Sr$_6$Pd$_2$Zn (P-31m) / r²SCAN / average Bader volume per Sr atom: 30.6 Å^3 / average Bader volume per Pd atom: 52.8 Å^3 / average Bader volume per Zn atom: 76.7 Å^3
MgCdZnS3 (R3m) / GGA-PBEsol / softest optical mode frequency at q = 0 (negative if unstable): 43.68 cm^-1 / direction-averaged optical dielectric constant: 5.420 / direction-averaged n(0): 2.328 / Δn (n$_e$ − n$_o$): -0.013